baddeleyite-type NbON, missing N atom, chemical potentials set by the host's decomposition products by r2SCAN with HSE06 band edges (remark: further charges may be stable) → ΔE_f(q = +3) with the Fermi energy at the VBM -4.29 eV, ΔE_f(q = +2) with the Fermi energy at the VBM -2.80 eV, ΔE_f(q = +1) with the Fermi energy at the VBM -1.34 eV
BaCa2La (P4/mmm, tetragonal) by DFT-r2SCAN → resistivity × MFP, worst axis 98.3 ×10⁻¹⁶ Ω m²
Hf2Hg (I4/mmm) by DFT-r2SCAN → atomic volume 22 Å3/atom
Mn2Fe3Pd3Ni2 (P4mm, tetragonal), (110) surface plane, thickness t = 3.8 Å by DFT-PBEsol (remark: not the ground state) → surface energy σ 2.1 J m-2
CuAu-ordered Ga0.5Al0.5N by GW (G0W0 from r2SCAN) → computed electronic band gap 4.7 eV
ReO3Cl (P21/c, monoclinic) by r2SCAN+rVV10 → 5d-projected electron count per Re site in the occupied bands 4.0, Re 5d-band center vs. VBM (occupied states) -4.03 eV, 2p-projected electron count per O site in the occupied bands 4.6, O 2p-band center vs. VBM (occupied states) -2.02 eV, 3p-projected electron count per Cl site in the occupied bands 5.2, Cl 3p-band center vs. VBM (occupied states) -1.61 eV
Zn2V3O8 (P1, triclinic) by r2SCAN+U → B_0 150 GPa
PbHgTi2O6 (P42/nmc, tetragonal) by r2SCAN+rVV10 → shear modulus G 93 GPa, Young's modulus (Y) 243 GPa
Rb4Hf2B7N7F12 (P3, trigonal) by DFT-r2SCAN → density ρ 3.75 g/cm³, energy above the lowest-energy combination of other phases 34 meV/atom, energy of cohesion 5.87 eV atom⁻¹
Rb2KAlCl6 (Fm-3m, cubic) by r2SCAN+rVV10 shifted to the HSE06 gap → direct absorption onset at α = 10 μm⁻¹ 7.34 eV, α_dir(589 nm) 0.00 per μm, ideal solar cell efficiency for a 0.5 μm thick absorber with direct absorption only 0.0 %
Pt3TeS3Se2 (Cm, monoclinic) by r2SCAN+D3(BJ) → wavenumber of the lowest-lying optical phonon at the Brillouin zone centre (negative if imaginary) 73.77 cm⁻¹
monoclinic Ga2O3, Mg-S pair (Mg(Ga)–S(O)) by DFT-HSE06 (remark: Mg_Ga–S_O(+5) has rearranged away from the named sites; Mg_Ga–S_O(+5) may not be converged; S_O(+4) may not be converged; the host may rearrange around S_O(+4)) → association energy (positive means attraction) for Mg(Ga)^{1+} + S(O)^{4+} -> (Mg(Ga)–S(O))^{5+} 3.49 eV
delta-Pd2Al3, XPS Al 2p signal, reference: aluminium, in space group 225 by DFT-r2SCAN → E_B referred to the Fermi level 72.82 eV, core-level shift 0.12 eV, initial-state CLS -0.14 eV, core-hole screening contribution to the binding energy shift 0.25 eV
EuMg2Cu9 (P63/mmc, hexagonal) by DFT-r2SCAN → atomic volume 15 Å3/atom
La2CoNiC (P4/mmm, tetragonal) by DFT-r2SCAN (remark: The state that began with all its spins parallel has lost its moments, and lies 55 meV per spin above this order in r2SCAN, which is far less than parallel spins do in the model. So its spins don't follow the model, and none of these values can be relied on) → mean-field ordering temperature 601 K, Curie–Weiss temperature -364 K, spin-wave bandwidth 685 meV, maximum magnon velocity v_max 300 km/s
La2ScInO (P4/mmm) by DFT-r2SCAN → 5s-projected electron count per In site in the occupied bands 1.2, barycentre of the filled part of the In 5s band referenced to the Fermi energy -5.36 eV, 5p-projected electron count per In site in the occupied bands 2.2, barycentre of the filled part of the In 5p band referenced to the Fermi energy -1.46 eV, 2p-projected electron count per O site in the occupied bands 4.8, barycentre of the filled part of the O 2p band referenced to the Fermi energy -5.71 eV